1. AcOAt (space group P4/nmm): r²SCAN+rVV10 shortest Ac–O distance 2.49 Å, shortest Ac–At distance 3.65 Å
2. Y2H2SeS3 (space group Pm): r²SCAN+D3(BJ) CBM effective mass 1.09 m_e
3. Cu2HgSiTe2Se2 (space group Fmm2), at 300 K: r²SCAN+rVV10 upper cut-off frequency enclosing 50% of the integrated spectral thermal conductivity κ(ω) 29 1/cm, upper cut-off frequency enclosing 90% of the integrated spectral thermal conductivity κ(ω) 89 1/cm
4. Pb₂La₄Cl₃ (space group P-3m1): PBEsol with the coupling to phonons linear specific heat coefficient 10.61 mJ/(mol K²)
5. Sc₂Rh₃Si₅ (space group C2/c): r²SCAN absorption cross section per unit volume of a small sphere in water from 400 to 700 nm 13 μm²/μm³, absorption cross section per unit volume of a small sphere in water from 700 to 1350 nm 5.5 μm²/μm³
6. ordered CdS₀.₂Se₀.₈ (space group I-4): SCAN (remark: doubtful: it includes the strain energy of another functional's geometry) E_f -0.72 eV/atom
7. Fr₂Na₃I₂Br₃ (space group C2/m): r²SCAN lowest optical-branch frequency at the BZ center (negative for an imaginary mode) 28.65 1/cm, orientationally averaged electronic relative permittivity ε_r,∞ 2.772, polarization-averaged long-wavelength refractive index 1.665
8. Li₄Cu₃CrO₈ (space group R-3m): r²SCAN maximum spin-wave velocity 15 km/s, minimum spin-wave velocity 8.6 km/s
9. CaP3 (space group C2/m): r²SCAN K_0 56 GPa
10. C₁₂H₁₈N₂O₃S (space group P-1): r²SCAN+rVV10 S-site V_zz 2.62 ×10²¹ V/m², EFG asymmetry parameter η at the S site 0.38, S NQCC (absolute value) 4.40 MHz, highest S NQR frequency 2.25 MHz
11. Nb₁₀Mo (space group C2/m): r²SCAN Nb 4d PDOS at E_F (states/eV/Nb atom) 1.08, Mo 4d PDOS at E_F (states/eV/Mo atom) 0.75
12. LiFe₄Ni₁₅ (space group P4/mmm): r²SCAN magnetisation μ_0M computed with the r²SCAN functional 1.22 T, magnetocrystalline anisotropy field from self-consistent r2SCAN calculations -0.4 T, self-consistent r2SCAN energy-product limit 0 kJ/m³, magnetic hardness parameter κ (self-consistent r2SCAN) 0.00
13. K2ZrGe2O7 (space group C2/c): r²SCAN crystal density 4.08 g/cc, decomposition energy ΔE_d (compound minus competing phases) -43 meV atom⁻¹, crystal binding energy relative to isolated atoms 5.35 eV/atom
14. L12 VRh₃, +0.8% biaxial strain in the (111) plane: r²SCAN calculated E_gap 0.00 eV
15. Ba₂Ru₃O₉ (space group I23): r²SCAN (remark: has imaginary modes; may be too low, without LO-TO splitting) ω_max 689 1/cm
16. CsRbAuP (space group P2₁/m): r²SCAN+rVV10 shifted to the HSE06 gap refractive index n for 589 nm light polarised at 31° to the c axis 2.48, refractive index at 589 nm for light polarized at 49° to a 3.32, RI at 589 nm (along b) 3.62
17. MgLaCuGa2 (space group I-4m2): GGA-PBEsol electrical resistivity at 300 K 21.1 uOhm cm
18. RbKVSe₂S (space group C2/m): r²SCAN+rVV10 mean atomic volume 30.3 A^3/atom
19. TlAgTeO₃ (space group Iba2): HSE calculated min. direct gap 3.32 eV, calculated band gap in the presence of spin-orbit coupling 3.15 eV, calculated direct band gap with SOC 3.19 eV
20. ThCr2Si2-type LaCo2Si2 (space group I4/mmm): r²SCAN elastic modulus c11 228 GPa, elastic modulus c12 49.8 GPa, elastic modulus c13 79.7 GPa, elastic modulus c33 131 GPa, elastic modulus c44 97.2 GPa, elastic modulus c66 82.7 GPa
21. Ba₄Tl₃InBiAs₃ (space group Cm): r²SCAN E_f -0.86 eV/atom
22. Nb₄GeC₂Sb (space group P-6m2): r²SCAN avg. Bader vol. (Nb) 13.2 Å3, avg. Bader vol. (Ge) 20.2 Å3, avg. Bader vol. (C) 11.9 Å3, avg. Bader vol. (Sb) 24.3 Å3
23. ordered Sr₀.₅Ca₀.₅GeTe₀.₅S₁.₅ (space group Pm): r²SCAN mean atomic volume 26.4 A^3/atom
24. Y₃InN₂ (space group P6₃/mmc): r²SCAN with the coupling to phonons linear specific heat coefficient γ_el (r2SCAN, incl. any SOC correction) 7.36 mJ/(mol K²)